Calculated properties

AuMg$_3$ (P6$_3$/mmc) was studied in r2SCAN, where its modulus of elasticity in shear equals 33 GPa and its Young's modulus of elasticity equals 85 GPa.
Within r2SCAN, AlAu$_2$Sc (Fm$\bar{3}$m) is found to have a crystallographic density D$_x$ of 11.01 g/cm³, an energy relative to competing phases of 30 meV atom⁻¹, an E$_{coh}$ per atom of 4.35 eV atom⁻¹ and a DOS at E$_F$ of 0.44 per eV per atom.